{"formula": "GaIn₄Sb₅", "sg": "I-4", "xc": "CHGNet 0.3.0+D3(BJ) (machine-learned potential)", "cell volume V [Å³]": 676.8, "number of atoms in the cell": 20}
{"formula": "MgLi₂Br₄", "sg": "Cmmm", "xc": "WC", "cell volume V (14 atoms) [Å³]": 325.3, "volume per atom [Å³]": 23.23}
{"formula": "Li3Zn", "sg": "P63/mmc", "xc": "GGA-PBEsol", "cell volume V (Z = 2) [Å³]": 129.3}
{"formula": "Ra₃NaSbO₆", "sg": "Cmcm", "xc": "r2SCAN meta-GGA", "cell volume V (44 atoms) [Å³]": 814.4, "volume per atom [Å³]": 18.51}
{"formula": "Ta8Ni3Pt", "sg": "P422", "xc": "r2SCAN meta-GGA", "cell volume V (Z = 1) [Å³]": 191.8}
{"formula": "cubic MnCsF₃", "sg": "Pm-3m", "xc": "r2SCAN meta-GGA", "remark": "not the ground state", "cell volume V [Å³]": 80.73, "number of atoms in the cell": 5, "volume per atom [Å³]": 16.15}
{"formula": "Sn₂Pt₂Sc", "sg": "P-3m1", "xc": "r2SCAN meta-GGA", "cell volume V (5 atoms) [Å³]": 104.6}
{"formula": "HgAg₂SiSe₄", "sg": "I-4", "xc": "r2SCAN meta-GGA", "cell volume V (Z = 2) [Å³]": 414.7}
{"formula": "Nb₂ZnCdO₇", "sg": "C2", "xc": "PET-OMat-S (machine-learned potential)", "cell volume V [Å³]": 333.7, "number of atoms in the cell": 22, "volume per atom [Å³]": 15.17}
{"formula": "VRhCo4", "sg": "F-43m", "xc": "r2SCAN meta-GGA", "remark": "doubtful", "cell volume V (24 atoms) [Å³]": 287.0, "volume per atom [Å³]": 11.96}
{"formula": "rock-salt HfN", "sg": "Fm-3m", "xc": "PET-MAD-S 1.6 (machine-learned potential)", "cell volume V (8 atoms) [Å³]": 92.96}
{"formula": "C₁₃H₁₈N₄O₂S", "sg": "P-1", "xc": "r2SCAN+rVV10", "cell volume V [Å³]": 718.2, "number of formula units Z": 2}
{"formula": "SnNiAu₂", "sg": "R3m", "xc": "GGA-PBEsol", "cell volume V (hexagonal axes) [Å³]": 215.2, "number of formula units Z": 3, "volume per atom [Å³]": 17.94}
{"formula": "AlIn₂Y₂N₅", "sg": "Imm2", "xc": "GGA-PBE", "cell volume V (Z = 2) [Å³]": 259.0}
{"formula": "GaBiV2O8", "sg": "P-1", "xc": "GGA-PBEsol", "cell volume V (Z = 2) [Å³]": 275.3}
{"formula": "In₂PSb", "sg": "P3m1", "xc": "PET-OMat-S (machine-learned potential)", "cell volume V [Å³]": 125.6, "number of formula units Z": 1, "volume per atom [Å³]": 31.39}
{"formula": "Sn₂Ge₂SeS₂Te", "sg": "Pm", "xc": "r2SCAN+rVV10", "cell volume V [Å³]": 206.3, "number of formula units Z": 1, "volume per atom [Å³]": 25.79}
{"formula": "Cd₂HgF₆", "sg": "P-3m1", "xc": "r2SCAN+rVV10", "cell volume V (Z = 1) [Å³]": 119.5}
{"formula": "Ca3CdBr6Cl2", "sg": "C2/m", "xc": "r2SCAN+rVV10", "cell volume V (24 atoms) [Å³]": 718.1}
{"formula": "Ag2ZnSiO4", "sg": "Pc", "xc": "r2SCAN meta-GGA", "cell volume V [Å³]": 207.8, "number of formula units Z": 2}
{"formula": "Mn2ZnAl", "sg": "P4/mmm", "xc": "GGA-PBEsol", "cell volume V [Å³]": 51.07, "number of formula units Z": 1, "volume per atom [Å³]": 12.77}
{"formula": "VSc₃O₆", "sg": "R3", "xc": "GGA-PBEsol", "cell volume V (hexagonal axes, Z = 3) [Å³]": 331.4}
{"formula": "CoFe₂", "sg": "Cmcm", "xc": "MEAM (force field)", "cell volume V (12 atoms) [Å³]": 138.8}
{"formula": "AlCu₁₂Ge₃", "sg": "Im-3m", "xc": "r2SCAN meta-GGA", "cell volume V [Å³]": 394.4, "number of formula units Z": 2}